## TiNb2Te2Se4 in Cm
r2SCAN+rVV10 results
average QTAIM charge of Ti: 1.41 e
average QTAIM charge of Nb: 1.55 e
average QTAIM charge of Te: -0.67 e
average QTAIM charge of Se: -0.79 e

## EuRu4Sb12 in Im-3
PBE+D3 results
m_spin(Eu): 6.80 μ_B

## Am2TaVO6 in P21/c
r2SCAN+U results
total magnetic moment per atom: 1.00 μB per atom

## Zn2Pt2La in #123
MACE-MPA-0 (machine-learned potential) results
bulk modulus B0: 96 GPa

## NbZrO4F in #17, n-type carriers
r2SCAN + SOC results
(PF/τ)_max (300 K): 13 ×10¹⁰ W/(m K² s)
(PF/τ)_max (600 K): 27 ×10¹⁰ W/(m K² s)
(PF/τ)_max (900 K): 38 ×10¹⁰ W/(m K² s)

## Ru3MnZr8O2 in #166, double counting: fixed, bands: pbesol, kelvin: 600
PBEsol+DMFT at 600 K with a fixed double counting, paramagnetic results
energy gap from paramagnetic DMFT: 0.0 eV
m*/m_band (DMFT): 1.28
DMFT Sommerfeld coefficient Cel/T per formula unit: 27.0 mJ/(mol K²)
long-lived local magnetic moment (DMFT): 1.31 μ_B
instantaneous local moment from dynamical mean-field theory: 2.53 μ_B

## BiRhSr2N in #123
r2SCAN+rVV10 results
calculated band gap with SOC: 0.00 eV

## MgSrP3O2N5 in #14, at 600 K
r2SCAN meta-GGA results
phonon thermal conductivity: 2.5 W/(m·K)
kL (no isotope scattering): 2.5 W/(m·K)
lattice thermal conductivity including grain-boundary scattering (100 nm grains): 2.1 W/(m·K)
phononic thermal diffusivity: 0.83 mm²/s
isochoric heat capacity Cv: 2.97 MJ/(m³ K)
heat-capacity-weighted mean anharmonic linewidth relative to frequency (%): 2.9